Computed values

Calculations on SrCuSi (No. 194) with HISS+SOC yield a V/N of 22.9 Å³/atom.
With r2SCAN+rVV10 with HSE06 band edges, we obtain for the PbTi3O7(001) (P21/m)/TeO2(110) (P41212) interface a band offset VBM(PbTi3O7) − VBM(TeO2) of -0.123 eV and a band offset CBM(PbTi3O7) − CBM(TeO2) of -0.962 eV.
Calculations on a titanium vacancy in Ba3SrTi4O12 (No. 107) with HSE06 (remark: By its imaginary polar vibration the perfect crystal would distort at 0 K, and these numbers are for the undistorted form) yield a trap level Et − Ev (2+/1+) of 0.45 eV, a trap depth Ec − Et (2+/1+) of 3.03 eV, a trap level Et − Ev (1+/0) of 1.01 eV, a trap depth Ec − Et (1+/0) of 2.46 eV, a trap level Et − Ev (0/4−) of 1.04 eV and a trap depth Ec − Et (0/4−) of 2.44 eV.
With r²SCAN, we obtain for ZrTaIr2 (No. 38) a bulk elastic modulus of 236 GPa.
Calculations on Ca4In3 (No. 148) with r²SCAN yield a real relative permittivity (n² − k²) at 633 nm of -8.1 and an Im(ε) at 633 nm of 14.
Calculations on cubic WO3 with HSE06+SOC yield an intrinsic σ/τ at 900 K of 0.0027 ×10¹⁸ per Ω m s.
With r²SCAN, we obtain for YNiC (No. 131) an EFG tensor eigenvalue Vzz for C of -2.50 ×10²¹ V/m² and an EFG asymmetry parameter η at the C site of 0.01.
Calculations on I41/amd Mg2NF(001) on Pn-3m Cu2O(110) with r2SCAN+rVV10 yield a closest atomic contact across the interface of 1.86 Å.
Calculations on LuPtP (F-43m) with r2SCAN+rVV10 yield a magnetic moment per atom of 0.00 μ_B/atom.
With r²SCAN, we obtain for AgCrTiS4 (No. 8) an EFG tensor eigenvalue Vzz for Ti of 1.06 ×10²¹ V/m², an EFG asymmetry parameter η at the Ti site of 0.91, a Ti NQCC (absolute value) of 6.36 MHz and a position of the highest-frequency peak in the titanium NQR spectrum of 1.24 MHz.
Calculations on NiCo5O12 (No. 2) with r2SCAN+U+rVV10 yield a first moment of the normalized nickel partial phonon density of states of 373 cm^-1, a first moment of the normalized cobalt partial phonon density of states of 350 cm^-1 and a first moment of the normalized oxygen partial phonon density of states of 513 cm^-1.
Calculations on TiTaWRh (No. 216) with r²SCAN yield a 3d-projected local density of states at the Fermi level per eV per titanium atom of 0.27, a 5d-projected local density of states at the Fermi level per eV per tantalum atom of 0.25, a 5d-projected local density of states at the Fermi level per eV per tungsten atom of 0.15 and a 4d-projected local density of states at the Fermi level per eV per rhodium atom of 0.33.
Calculations on AlVO4 (No. 35) with r2SCAN+U yield a crystal density of 4.18 g/cm3 and a formation energy with respect to competing phases of 50 meV/atom.
Calculations on HeNb4Co6Si2 (Amm2) (no spin) with r²SCAN yield a crystal density of 8.29 g/cm3, a cohesive energy (E_coh) of 4.91 eV/atom and a total density of states (TDOS) at EF of 0.831 per eV per atom.
With r²SCAN, we obtain for Ba2CaCu4O8 (No. 65) a ΔEf of -1.69 eV/atom.
With r²SCAN, we obtain for Ba2AuO3 (No. 63) an average partial charge on barium by Bader partitioning of 1.53 e, an average partial charge on gold by Bader partitioning of 0.60 e and an average partial charge on oxygen by Bader partitioning of -1.22 e.